DFT-r2SCAN predicts that Y<sub>3</sub>Pt<sub>2</sub>Zn (#123) has a 11 component of the elastic stiffness tensor in Voigt notation of 151 GPa, a 12 component of the elastic stiffness tensor in Voigt notation of 85.4 GPa, a 13 component of the elastic stiffness tensor in Voigt notation of 64.2 GPa, a 33 component of the elastic stiffness tensor in Voigt notation of 141 GPa, a 44 component of the elastic stiffness tensor in Voigt notation of 39.1 GPa and a 66 component of the elastic stiffness tensor in Voigt notation of 44.4 GPa. r2SCAN+U predicts that BiMn<sub>3</sub>(BO<sub>3</sub>)<sub>4</sub> (#5) has a 11 component of the elastic stiffness tensor in Voigt notation of 241 GPa, a 12 component of the elastic stiffness tensor in Voigt notation of 166 GPa, a 13 component of the elastic stiffness tensor in Voigt notation of 94.6 GPa, a 22 component of the elastic stiffness tensor in Voigt notation of 365 GPa, a 23 component of the elastic stiffness tensor in Voigt notation of 84.1 GPa and a 33 component of the elastic stiffness tensor in Voigt notation of 166 GPa. DFT-r2SCAN predicts that Sc2Cu3 (Fdd2) has a 11 component of the elastic stiffness tensor in Voigt notation of 123 GPa, a 12 component of the elastic stiffness tensor in Voigt notation of 87.5 GPa, a 13 component of the elastic stiffness tensor in Voigt notation of 89.8 GPa, a 22 component of the elastic stiffness tensor in Voigt notation of 122 GPa, a 23 component of the elastic stiffness tensor in Voigt notation of 90.3 GPa and a 33 component of the elastic stiffness tensor in Voigt notation of 128 GPa. r2SCAN+rVV10 gives C6H16Br6N4O4Re (P-1) a 45 component of the elastic stiffness tensor in Voigt notation of 3.3 GPa, a 46 component of the elastic stiffness tensor in Voigt notation of -1.0 GPa and a 56 component of the elastic stiffness tensor in Voigt notation of -1.7 GPa. DFT-r2SCAN predicts that Mg<sub>4</sub>GaAl (#38) has a 44 component of the elastic stiffness tensor in Voigt notation of 25.2 GPa, a 55 component of the elastic stiffness tensor in Voigt notation of 28.4 GPa and a 66 component of the elastic stiffness tensor in Voigt notation of 28.7 GPa. DFT-r2SCAN gives Zr<sub>4</sub>O (#148) a 15 component of the elastic stiffness tensor in Voigt notation of -1.8 GPa. DFT-r2SCAN predicts that Zr<sub>3</sub>FeSi<sub>3</sub> (#12) has a 11 component of the elastic stiffness tensor in Voigt notation of 276 GPa, a 12 component of the elastic stiffness tensor in Voigt notation of 116 GPa, a 13 component of the elastic stiffness tensor in Voigt notation of 50.5 GPa, a 22 component of the elastic stiffness tensor in Voigt notation of 227 GPa, a 23 component of the elastic stiffness tensor in Voigt notation of 101 GPa and a 33 component of the elastic stiffness tensor in Voigt notation of 288 GPa. DFT-r2SCAN predicts that Ba<sub>3</sub>In(BO<sub>3</sub>)<sub>3</sub> (#148) has a 15 component of the elastic stiffness tensor in Voigt notation of 10.3 GPa. DFT-r2SCAN predicts that Sr<sub>2</sub>PdZn<sub>2</sub>P<sub>3</sub> (#194) has a 11 component of the elastic stiffness tensor in Voigt notation of 147 GPa, a 12 component of the elastic stiffness tensor in Voigt notation of 55.9 GPa, a 13 component of the elastic stiffness tensor in Voigt notation of 36.9 GPa, a 33 component of the elastic stiffness tensor in Voigt notation of 125 GPa and a 44 component of the elastic stiffness tensor in Voigt notation of 36.4 GPa. DFT-r2SCAN gives HfZnAl (#187) a 11 component of the elastic stiffness tensor in Voigt notation of 237 GPa, a 12 component of the elastic stiffness tensor in Voigt notation of 59.7 GPa, a 13 component of the elastic stiffness tensor in Voigt notation of 79.0 GPa, a 33 component of the elastic stiffness tensor in Voigt notation of 203 GPa and a 44 component of the elastic stiffness tensor in Voigt notation of 111 GPa. DFT-r2SCAN predicts that BaSrZrSnO<sub>6</sub> (#216) has a 11 component of the elastic stiffness tensor in Voigt notation of 314 GPa, a 12 component of the elastic stiffness tensor in Voigt notation of 90.6 GPa and a 44 component of the elastic stiffness tensor in Voigt notation of 90.8 GPa. r2SCAN+rVV10 gives NdYbSe<sub>3</sub> (#63) a 11 component of the elastic stiffness tensor in Voigt notation of 130 GPa, a 12 component of the elastic stiffness tensor in Voigt notation of 39.8 GPa, a 13 component of the elastic stiffness tensor in Voigt notation of 39.7 GPa, a 22 component of the elastic stiffness tensor in Voigt notation of 84.1 GPa, a 23 component of the elastic stiffness tensor in Voigt notation of 59.9 GPa and a 33 component of the elastic stiffness tensor in Voigt notation of 107 GPa. r2SCAN+U predicts that Ag<sub>2</sub>NiFeF<sub>7</sub> (#74) has a 11 component of the elastic stiffness tensor in Voigt notation of 145 GPa, a 12 component of the elastic stiffness tensor in Voigt notation of 73.9 GPa, a 13 component of the elastic stiffness tensor in Voigt notation of 57.0 GPa, a 22 component of the elastic stiffness tensor in Voigt notation of 119 GPa, a 23 component of the elastic stiffness tensor in Voigt notation of 68.9 GPa and a 33 component of the elastic stiffness tensor in Voigt notation of 108 GPa. DFT-r2SCAN gives Pt<sub>6</sub>Cu<sub>2</sub>B (#225) a 11 component of the elastic stiffness tensor in Voigt notation of 306 GPa, a 12 component of the elastic stiffness tensor in Voigt notation of 189 GPa and a 44 component of the elastic stiffness tensor in Voigt notation of 34.3 GPa. r2SCAN+rVV10 predicts that ZrBi2 (Pnnm) has a 11 component of the elastic stiffness tensor in Voigt notation of 132 GPa, a 12 component of the elastic stiffness tensor in Voigt notation of 50.3 GPa, a 13 component of the elastic stiffness tensor in Voigt notation of 51.0 GPa, a 22 component of the elastic stiffness tensor in Voigt notation of 134 GPa, a 23 component of the elastic stiffness tensor in Voigt notation of 58.4 GPa and a 33 component of the elastic stiffness tensor in Voigt notation of 117 GPa. DFT-r2SCAN gives SrAg<sub>2</sub>ZrF<sub>8</sub> (#47) a 11 component of the elastic stiffness tensor in Voigt notation of 135 GPa, a 12 component of the elastic stiffness tensor in Voigt notation of 51.1 GPa, a 13 component of the elastic stiffness tensor in Voigt notation of 56.1 GPa, a 22 component of the elastic stiffness tensor in Voigt notation of 103 GPa, a 23 component of the elastic stiffness tensor in Voigt notation of 46.6 GPa and a 33 component of the elastic stiffness tensor in Voigt notation of 116 GPa. DFT-r2SCAN predicts that Ti<sub>2</sub>Mn<sub>2</sub>Ir<sub>2</sub>GaAl (#21) has a 44 component of the elastic stiffness tensor in Voigt notation of 128 GPa, a 55 component of the elastic stiffness tensor in Voigt notation of 117 GPa and a 66 component of the elastic stiffness tensor in Voigt notation of 117 GPa. r2SCAN+rVV10 gives C<sub>16</sub>H<sub>22</sub>N<sub>10</sub>O<sub>10</sub> (#2) a 24 component of the elastic stiffness tensor in Voigt notation of 4.4 GPa, a 25 component of the elastic stiffness tensor in Voigt notation of 1.0 GPa, a 26 component of the elastic stiffness tensor in Voigt notation of 1.8 GPa, a 34 component of the elastic stiffness tensor in Voigt notation of -1.8 GPa, a 35 component of the elastic stiffness tensor in Voigt notation of 0.9 GPa and a 36 component of the elastic stiffness tensor in Voigt notation of -0.4 GPa. DFT-r2SCAN gives Ba<sub>3</sub>Zn<sub>4</sub> (#63) a 44 component of the elastic stiffness tensor in Voigt notation of 2.1 GPa, a 55 component of the elastic stiffness tensor in Voigt notation of 18.5 GPa and a 66 component of the elastic stiffness tensor in Voigt notation of 4.7 GPa. r2SCAN+rVV10 predicts that FeVTe<sub>3</sub> (#11) has a 46 component of the elastic stiffness tensor in Voigt notation of -3.3 GPa. DFT-r2SCAN gives TaPt<sub>2</sub>Cu (#59) a 44 component of the elastic stiffness tensor in Voigt notation of 82.8 GPa, a 55 component of the elastic stiffness tensor in Voigt notation of 72.1 GPa and a 66 component of the elastic stiffness tensor in Voigt notation of 69.9 GPa. DFT-r2SCAN predicts that La3Rh (Pnma) has a 11 component of the elastic stiffness tensor in Voigt notation of 72.2 GPa, a 12 component of the elastic stiffness tensor in Voigt notation of 20.4 GPa, a 13 component of the elastic stiffness tensor in Voigt notation of 29.0 GPa, a 22 component of the elastic stiffness tensor in Voigt notation of 50.1 GPa, a 23 component of the elastic stiffness tensor in Voigt notation of 24.1 GPa and a 33 component of the elastic stiffness tensor in Voigt notation of 49.8 GPa. r2SCAN+rVV10 gives EuPSe3 (P21/c) a 46 component of the elastic stiffness tensor in Voigt notation of -2.4 GPa. DFT-r2SCAN gives Zr<sub>6</sub>Ga<sub>2</sub>B (#189) a 11 component of the elastic stiffness tensor in Voigt notation of 184 GPa, a 12 component of the elastic stiffness tensor in Voigt notation of 56.7 GPa, a 13 component of the elastic stiffness tensor in Voigt notation of 91.6 GPa, a 33 component of the elastic stiffness tensor in Voigt notation of 180 GPa and a 44 component of the elastic stiffness tensor in Voigt notation of 65.1 GPa.